Calculated properties

RbUOSe2 [P21/m] by HSE06 → calculated minimum vertical gap between the valence and conduction bands 2.70 eV
Gd₂Mn₃Sb₄S₁₂ [P1̄, no. 2] by HSE06 → calculated minimum vertical gap between the valence and conduction bands 2.04 eV, calculated E_g^SOC 1.70 eV
Rb₃La₂HoTe₆ [C2/m, no. 12] by HSE06 (remark: 4f levels left out) → calculated minimum vertical gap between the valence and conduction bands 2.60 eV
SrCu₂O₂ [I4₁/amd, no. 141] by optB88-vdW → calculated minimum vertical gap between the valence and conduction bands 1.91 eV [observed: band gap 3.2 eV (p-type)]
KSO3Cl [Pnma] by HSE06 → calculated minimum vertical gap between the valence and conduction bands 6.09 eV, calculated E_g^SOC 6.08 eV
willemite (zinc orthosilicate) by revPBE → calculated minimum vertical gap between the valence and conduction bands 2.78 eV [observed: band gap 5.4 eV (willemite)]
TlPSeS2 [Immm] by HSE06 → calculated minimum vertical gap between the valence and conduction bands 2.15 eV, calculated E_g^SOC 2.15 eV, calculated direct gap E_g,dir with spin-orbit coupling included 2.15 eV
Na₂SnTeO₆ [P2₁/c, no. 14] by r²SCAN → calculated minimum vertical gap between the valence and conduction bands 2.07 eV, calculated E_g^SOC 2.08 eV
CaLu₂O₄ [Pnma, no. 62] by r²SCAN → calculated minimum vertical gap between the valence and conduction bands 4.04 eV
Rb2MgNp3O12 [R-3m] by HSE06 → calculated minimum vertical gap between the valence and conduction bands 2.88 eV
Sr2MnSbO6 [I4/m] by HSE06 → calculated minimum vertical gap between the valence and conduction bands 2.78 eV
ordered W₀.₅Mo₀.₅N₂ [Pmmn, no. 59] by r2SCAN+rVV10 → calculated minimum vertical gap between the valence and conduction bands 1.56 eV
MgNiTi₃SnO₁₀ [P1̄, no. 2] by HSE06 → calculated minimum vertical gap between the valence and conduction bands 4.14 eV, ρ 4.50 g cm⁻³, signed distance to the hull of all other phases (positive above) 46 meV/atom
C₉H₁₄F₅PSe [P1̄, no. 2] by HSE06 → calculated minimum vertical gap between the valence and conduction bands 3.95 eV, calculated E_g^SOC 3.92 eV
BaBS3 [P1] by r2SCAN+rVV10 → calculated minimum vertical gap between the valence and conduction bands 1.90 eV
Cs2Sc2USe6 [C2/m] by HSE06 → calculated minimum vertical gap between the valence and conduction bands 2.59 eV
BaCa₃(CO₃)₄ [R32, no. 155] by HSE06 → calculated minimum vertical gap between the valence and conduction bands 6.76 eV, calculated E_g^SOC 6.72 eV
CuAu-ordered InGaSb2 [P-4m2] by HSE06 → calculated minimum vertical gap between the valence and conduction bands 0.40 eV, calculated E_g^SOC 0.14 eV, calculated direct gap E_g,dir with spin-orbit coupling included 0.14 eV [observed: Ga0.5In0.5Sb (alloy, F-43m): band gap 0.43 eV, band gap 0.34 eV]
inverse spinel dizinc stannate [Imma, no. 74] by HSE06 → calculated minimum vertical gap between the valence and conduction bands 2.82 eV, calculated E_g^SOC 2.82 eV, calculated direct gap E_g,dir with spin-orbit coupling included 2.82 eV
LaTa₂O₅N [Pc, no. 7] by HSE06 → calculated minimum vertical gap between the valence and conduction bands 3.74 eV, calculated E_g^SOC 3.52 eV, calculated direct gap E_g,dir with spin-orbit coupling included 3.71 eV
C₁₄H₂₈Cu₂O₂₀ [P1̄, no. 2] by r2SCAN+rVV10 → calculated minimum vertical gap between the valence and conduction bands 1.53 eV
Cs₂KU₂O₇ [Cmcm, no. 63] by HSE06 → calculated minimum vertical gap between the valence and conduction bands 2.86 eV
KGaSe₂ [C2/c, no. 15] by HSE06 → calculated minimum vertical gap between the valence and conduction bands 2.96 eV, calculated E_g^SOC 2.95 eV
C8H6ClN3O [P-1] by HSE06 → calculated minimum vertical gap between the valence and conduction bands 4.37 eV, calculated E_g^SOC 4.28 eV